Crystal	Space group	Case	Functional	Remark	Result
RbKAs₂P	Fmmm	-	r²SCAN+rVV10	-	electrons per atom (filled shells, Rb 4p) 6.0; band centre from the valence band top (filled shells, Rb 4p) -11.78 eV; electrons per atom (filled shells, K 3p) 6.0; band centre from the valence band top (filled shells, K 3p) -14.85 eV; electrons per atom (filled shells, As 4s) 1.7; band centre from the valence band top (filled shells, As 4s) -10.80 eV
Ag6Al	C2/m	-	r²SCAN	-	field gradient Vzz (Al) 0.43 ×10²¹ V/m²; field gradient's asymmetry (Al) 0.62; quadrupole coupling size (Al) 1.53 MHz; highest NQR line (Al) 0.430 MHz
platinum diselenide	R3̄m	at 300 K	r²SCAN+rVV10	-	cubic forces at classical thermal displacements percent of harmonic 15; four phonon percent of heat carrying phonons scattering 7; tunnelling percent of conductivity 0.00
zinc aluminum selenide	P4̄2m	-	r²SCAN	-	electron effective mass 0.22 electron masses
TiIr	P4/mmm	-	r²SCAN	-	mean Bader basin volume (Ti) 8.9 Å³; mean Bader basin volume (Ir) 20.8 Å³
Nb₂PtGa₃	P6₃/mmc	-	r²SCAN	-	volume 15.5 Å³ per atom
RbAgRuF6	P312	-	r²SCAN	-	nearest neighbours (Ru–F) 1.93 Å; nearest neighbours (Ag–F) 2.44 Å; nearest neighbours (Rb–F) 2.82 Å
KLa₂RuO₆	C2/m	-	PBEsol+SOC	not the ground state	magnetic moment 0.30 μB per atom